Computed values

Calculations on NpLi7O6 (R3, no. 146) with r2SCAN+U yield a mean Bader basin volume V_Bader of Li of 3.0 Å^3, a mean Bader basin volume V_Bader of Np of 15.2 Å^3 and a mean Bader basin volume V_Bader of O of 17.5 Å^3.
Calculations on Ti3Zn2Ga (P4/mmm) with DFT-PBEsol yield a lowest zone-centre optic mode frequency (negative when imaginary) of 107.8 cm^-1, a phonon resistivity ρph perpendicular to c at room temperature of 19.95 micro-ohm cm, a phonon-limited resistivity along the c axis at room temperature of 43.11 micro-ohm cm, a dimensionless electron–phonon coupling λel-ph of 0.407 and a 300 K electron mean free path of 4.652 nm.
Calculations on Ca2TaIr3 (P63/mmc) with DFT-r2SCAN yield a Drude plasma energy ħΩ_p of 3.97 eV, an rms band velocity at the Fermi level of 4.83 ×10⁵ m/s, a bulk resistivity × electron mean free path of 17.0 ×10⁻¹⁶ Ω m², a minimum plasma frequency of 3.55 eV, a Drude plasma energy (maximum over directions) of 4.71 eV and a resistivity × MFP along the best axis of 12.7 ×10⁻¹⁶ Ω m².
With DFT-r2SCAN, we obtain for GaIrTiMg (F-43m, no. 216) a bulk modulus of 147 GPa.
With HSE06 + spin-orbit coupling, we obtain for the gallium nitride/InGaN (In content 12.5%) heterojunction, strained to In0.25Ga0.75N (0001) (remark: this method failed a lab check: barrier for holes) a valence band offset Ev(GaN) − Ev(In0.125Ga0.875N) of 0.0153 eV.
Calculations on Tl2HfI2Cl4 (C2/m) with r2SCAN+rVV10 yield an E above hull of 9 meV/atom, an E_coh of 3.70 eV per atom, a density ρ of 5.77 g/cm³ and an E_form (SOC) of -1.481 eV per atom.
Calculations on OsLaSi3 (I4mm, no. 107) with PET-MAD-S 1.6 (machine-learned potential) (remark: without LO-TO splitting) yield a highest optical phonon frequency at Γ of 379 cm^-1.
With DFT-r2SCAN, we obtain for AgCuSc2Se4 (Cm, no. 8) an average volume per atom of 22.3 Å³/atom.
With r2SCAN shifted to the HSE06 gap, we obtain for Rb2YIO6 (R-3m) a RI (long-wavelength limit) of 1.77, an electronic dielectric constant of 3.14, a real refractive index (589 nm) of 1.80, a long-wavelength refractive-index anisotropy of 0.034, a Δn at 589 nm of 0.037 and an Abbe no. of 44.
Calculations on Pa3BiRb4O12 (Im-3m, no. 229) with DFT-r2SCAN yield an EFG asymmetry (Pa) of 0.00.
Calculations on Sr vacancy in Sr3GaN3 (P63/m) (in the growth that favours it most) with r2SCAN with HSE06 band edges (remark: further charges may be stable) yield a formation energy ΔEf with the Fermi level at the center of the bandgap of 4.12 eV.
With r2SCAN+rVV10, we obtain for C6H19N4O7P (P2_1, no. 4) a per-atom electron population of the occupied O(2p) states of 4.9, a band center ε_2p − E_VBM of occupied O states of -2.85 eV, a per-atom electron population of the occupied N(2p) states of 4.0 and a band center ε_2p − E_VBM of occupied N states of -5.23 eV.
With DFT-HSE06, we obtain for AcPa3O8 (R-3m) a theoretical bandgap Eg for a single spin orientation of 5.55 eV.
Calculations on Sr7Al4Sn9 (Fmm2) with DFT-r2SCAN yield a density of states at the Fermi level of 0.35 per eV per atom.
With DFT-r2SCAN, we obtain for GaPdBa (Pbcm, no. 57) an E_f of -0.62 eV per atom.
Calculations on electron carriers in ZnCdMg6O8 (P4/mmm, no. 123) with r2SCAN + spin-orbit coupling yield a maximum S²σ/τ at room temperature of 2.3 ×10¹⁰ W/(m K² s), a maximum S²σ/τ at 600 K of 6.3 ×10¹⁰ W/(m K² s) and a maximum S²σ/τ at 900 K of 11 ×10¹⁰ W/(m K² s).